Computed values

r2SCAN predicts that CsNp₂F₈ in C2/m has a volume of the conventional unit cell of 364.8 Å³ and a number of formula units Z of 2.

r2SCAN+rVV10 gives ZrSiSe₄ in Cmc2₁ a volume of the conventional unit cell of 573.4 Å³ and a number of atoms in the cell of 24.

r2SCAN gives Y₄Rh₃ in R-3m a volume of the conventional unit cell (hexagonal axes) of 472.5 Å³ and a number of formula units Z of 3.

r2SCAN gives La₂YMg₂ in I4/mmm a volume of the conventional unit cell (10 atoms) of 313.5 Å³.

HSE06 predicts that Sc₄S₃O₃ in C2 has a volume of the conventional unit cell (20 atoms) of 342.1 Å³.

r2SCAN+rVV10 predicts that Y₂Te₃ in C2/m has a volume of the conventional unit cell (Z = 4) of 691.2 Å³ and a volume per atom of 34.56 Å³.

SevenNet-l3i5 (machine-learned potential) gives zinc-blende SiGe a volume of the conventional unit cell of 174.9 Å³ and a number of formula units Z of 4.

PBEsol predicts that Y₄Zn₄AlPb in P4/m has a volume of the conventional unit cell of 217.0 Å³ and a number of atoms in the cell of 10.

r2SCAN+U predicts that La₂W₁₉O₅₇ in P-1 has a volume of the conventional unit cell (Z = 1) of 1062 Å³ and a volume per atom of 13.61 Å³.

PET-OMat-S (machine-learned potential) gives KNa₃Se₂ in P-4m2 a volume of the conventional unit cell of 179.5 Å³ and a number of formula units Z of 1.

SevenNet-l3i5 (machine-learned potential) gives Li2InCd in Fm-3m a volume of the conventional unit cell of 301.2 Å³, a number of atoms in the cell of 16 and a volume per atom of 18.82 Å³.

r2SCAN+U gives CaV4O10 in Pmm2 a volume of the conventional unit cell of 194.2 Å³, a number of atoms in the cell of 15 and a volume per atom of 12.95 Å³.

PET-OMAD-S (machine-learned potential) predicts that InAl3N2As2 in P3m1 has a volume of the conventional unit cell (8 atoms) of 139.4 Å³.

HSE06 predicts that MoIr₅ in Cmmm has a volume of the conventional unit cell (12 atoms) of 169.8 Å³.

PBEsol predicts that Ti₂Ir₂BiSb in P-4m2 has a volume of the conventional unit cell (6 atoms) of 117.4 Å³.

BEEF-vdW gives HgZn₂CdSSe₃ in Cm a volume of the conventional unit cell of 422.3 Å³ and a number of formula units Z of 2.

HSE06 gives ZnIn3AsS4 in P1 a volume of the conventional unit cell of 234.6 Å³, a number of atoms in the cell of 9 and a volume per atom of 26.06 Å³.

r2SCAN+U predicts that Ni2FeO4 in C2/m has a volume of the conventional unit cell of 287.6 Å³, a number of atoms in the cell of 28 and a volume per atom of 10.27 Å³.

r2SCAN gives Ca₂CoPt₃Si₄ in P-4m2 a volume of the conventional unit cell of 168.5 Å³ and a number of formula units Z of 1.

LDA predicts that LaNiZn in P-62m has a volume of the conventional unit cell of 166.1 Å³ and a number of atoms in the cell of 9.

r2SCAN+rVV10 predicts that La2Ni2I in P21/m has a volume of the conventional unit cell (Z = 2) of 258.2 Å³.

LDA predicts that Sb₄N₃F₃ in C2/m has a volume of the conventional unit cell of 301.6 Å³, a number of formula units Z of 2 and a volume per atom of 15.08 Å³.

r2SCAN+U predicts that Sr₃LaAgMn₂O₉ in P321 has a volume of the conventional unit cell (Z = 3) of 636.0 Å³.

r2SCAN gives Ti₃MoAlCo in Amm2 a volume of the conventional unit cell of 364.2 Å³ and a number of formula units Z of 4.